According to r2SCAN meta-GGA, La2Co2Sn2C (space group C2/m) has a quadrupole coupling size (Co) of 45.2 MHz, a highest NQR line (Co) of 9.63 MHz, a field gradient Vzz (Sn) of 15.2 ×10²¹ V/m², a field gradient's asymmetry (Sn) of 0.74, a field gradient Vzz (C) of -3.58 ×10²¹ V/m² and a field gradient's asymmetry (C) of 0.12.

According to HSE06 hybrid DFT, a statistically disordered mixed crystal of InxGa1−xAs (x = 0.111) (space group F-43m) has a calculated band gap of 1.27 eV.